According to DFT-HSE06, Mg vacancy in Mg4TeSe2S [P-4m2] (site 2g at 0 0.5 0.15) has a (2-/1-) charge transition level above the VBM of 1.69 eV and a (2-/1-) charge transition level below the CBM of 1.17 eV.